Task: estimate the GGA-PBE result for MgWTeO6 (P21212).
Answer: volume 14.1 Å³ per atom

Task: estimate the GGA-PBE result for VRuAs (Pnma).
Answer: net magnetic moment 0.00 μB per atom